W2Ir9Pd (P4/mmm) by r2SCAN -> ε″ (interband, 3 eV) 27, ε″ (interband, 5 eV) 10
K2CdBr2F2 (I4/mmm) by r2SCAN+rVV10 -> K 3p orbital occupancy per atom 6.0, occupied K 3p band centre relative to the VBM -11.42 eV, Cd 4d orbital occupancy per atom 10, occupied Cd 4d band centre relative to the VBM -6.26 eV, Br 4p orbital occupancy per atom 5.7, occupied Br 4p band centre relative to the VBM -0.68 eV
La2Co3RhAs4 (lanthanum cobalt rhodium arsenide) (P-4m2, no. 115) by r2SCAN -> first-neighbor distance r(Co–As) 2.36 angstrom, first-neighbor distance r(Rh–As) 2.50 angstrom, first-neighbor distance r(La–As) 3.14 angstrom
In7GaSe8 (indium gallium selenide) (Cm, no. 8), atomically thin sheet, 1-layer-thick film by r2SCAN+D3(BJ) -> m_e* 0.20 m0
MoTe2(0001) [P6_3/mmc] contacted by Ti6O(10-10) [P-31c] by r2SCAN+rVV10 with HSE06 band edges (remark: this method failed a lab check: a barrier's change between two metals on one substrate) -> Schottky barrier height for electrons 0.411 eV, Schottky barrier height for holes 0.797 eV
Li2GdHoF8 (lithium gadolinium holmium fluoride) (I-4, no. 82) by HSE06 (remark: 4f levels left out) -> calculated minimum vertical gap between the valence and conduction bands 10.13 eV
LaAt2Br (Cmcm, no. 63) by r2SCAN+rVV10 -> E_above_hull 12 meV/atom, calculated density 6.74 g/cm3, spin-orbit-corrected formation energy per atom -1.653 eV atom⁻¹
Mg-Rh-Al compound Mg2Rh3Al5 (C2/c, no. 15) by r2SCAN -> Mg-site V_zz 1.18 ×10²¹ V/m², EFG asymmetry (Mg) 0.53, Mg NQCC (absolute value) 5.70 MHz, highest ν_NQR(Mg) 1.63 MHz
Sr5Ag2N (Fmmm) by r2SCAN+rVV10 -> formation energy per atom -0.33 eV atom⁻¹
WMoS3Se (P2/m), sheet, 1 layer by HSE06+D3 -> cleavage energy 0.36 J m-2
Ca4NiO6 (R-3c), interstitial Ca, in equilibrium with the phases into which the crystal would decompose by r2SCAN with HSE06 band edges (remark: further charges may be stable) -> formation energy for E_F in the middle of the band gap 5.21 eV
a-Lu0.8Sc0.2O1.5/GaN stack by r2SCAN (remark: a learned potential made the glass) -> insulator density 8.236 g/cm3, high-frequency dielectric constant of the insulator 3.733
GeO2(100) [P4_2/mnm] covered by Ru(0001) [P6_3/mmc] by r2SCAN+rVV10 -> shortest film–substrate distance 2.05 angstrom, interface dipole barrier -1.08 eV
triclinic calcium arsenate fluoride apatite, conduction-band electrons by HSE06 with spin–orbit coupling -> maximum S²σ/τ at 300 K 2.9 ×10¹⁰ W/(m K² s), maximum S²σ/τ at 600 K 7.7 ×10¹⁰ W/(m K² s), maximum S²σ/τ at 900 K 14 ×10¹⁰ W/(m K² s)
Li4Ca3Ge2N6 (C2/m, no. 12) by HSE06 -> calculated minimum vertical gap between the valence and conduction bands 3.93 eV, bandgap calculated with spin–orbit coupling (SOC) 3.82 eV
La-Mg-Ga compound LaMgGa4 (P6/mmm, no. 191) by r2SCAN -> La 5d orbital occupancy per atom 2.3, lanthanum 5d band centre (filled states only, Fermi level at zero) -2.16 eV, La 4f orbital occupancy per atom 0.1, lanthanum 4f band centre (filled states only, Fermi level at zero) -1.51 eV, Ga 4s orbital occupancy per atom 1.1, gallium 4s band centre (filled states only, Fermi level at zero) -6.45 eV